DFT results

Formula & Symmetry & System & Method & a-axis lattice thermal conductivity of a single 100 nm grain [W m⁻¹ K⁻¹] & κ$_L$ along b in a single 100 nm grain [W m⁻¹ K⁻¹] & c-axis lattice thermal conductivity of a single 100 nm grain [W m⁻¹ K⁻¹] \\
\hline
LiSi$_2$N$_3$ & Cmc2$_1$ & for T = 600 K & r²SCAN & 14 & 17 & 18 \\